Q: What does revTPSS give for Ni6SiC2F6 (#162) (remark: doubtful: it includes the strain energy of another functional's geometry)?
A: The E_form is -0.7 eV/atom.

Q: What does r²SCAN give for Na15Rb2CsAs6 (#157)?
A: The E_form is -0.5 eV/atom.

Task: estimate the r²SCAN result for AlMnCr (#156).
Answer: E_form -0.2 eV/atom

Q: What does r²SCAN give for BiGa3Au4Ba2 (#115)?
A: The E_form is -0.6 eV/atom.

Q: What does HSE06 give for SnIn2Rh2 (#164)?
A: The E_form is -0.6 eV/atom.

Q: What does SOGGA11 give for WV3Ge8 (#71) (remark: doubtful: it includes the strain energy of another functional's geometry)?
A: The E_form is -0.2 eV/atom.

Task: estimate the r²SCAN result for AlInSe2S (#9).
Answer: E_form -0.9 eV/atom

Task: estimate the r²SCAN+rVV10 result for Ca2Mg(NO3)6·12H2O (#148).
Answer: E_form -1.1 eV/atom

Q: What does r²SCAN+rVV10 give for ordered RbZnSb0.5As0.5 (#187)?
A: The E_form is -0.5 eV/atom.

Q: What does r²SCAN give for PdFe3N (#221)?
A: The E_form is -0.1 eV/atom.

Task: estimate the r²SCAN result for Ir4Eu3Ge4 (#217).
Answer: E_form -0.8 eV/atom

Task: estimate the r²SCAN+U result for Am2Ti3O8 (C2/m).
Answer: E_form -3.3 eV/atom

Task: estimate the r²SCAN result for ordered MgIn0.5Al0.5 (#47).
Answer: E_form 0.0 eV/atom

Task: estimate the r²SCAN result for TaZnTl2 (P4/mmm).
Answer: E_form 0.6 eV/atom

Q: What does MACE-MPA-0 (machine-learned potential) give for CoHf4 (#72)?
A: The E_form is -0.1 eV/atom.

Q: What does r²SCAN+U give for WNb3Ba2O12 (#166)?
A: The E_form is -2.9 eV/atom.

Task: estimate the PBEsol result for Re4CN (#187).
Answer: E_form -0.1 eV/atom

Q: What does r²SCAN give for PtLaAs (#194)?
A: The E_form is -1.5 eV/atom.

Task: estimate the r²SCAN result for wadeite-type K2Si4O9.
Answer: E_form -2.9 eV/atom
Experimentally, K2Si4O9 (phase not stated) has a formation enthalpy of -1035 kcal/mol (298 K, crystalline, from the elements).

Q: What does r²SCAN give for Al3Mn2La (#191)?
A: The E_form is -0.4 eV/atom.

Q: What does HSE06 give for Zr3N4 (Pnma)?
A: The E_form is -1.7 eV/atom.

Task: estimate the r²SCAN result for In2PtPd5 (#55).
Answer: E_form -0.5 eV/atom

Q: What does r²SCAN give for Al2Ir2CoFeTi2 (#115)?
A: The E_form is -0.8 eV/atom.

Q: What does HSE06 give for GeSbF5 (#1) (remark: doubtful: it includes the strain energy of another functional's geometry)?
A: The E_form is -2.2 eV/atom.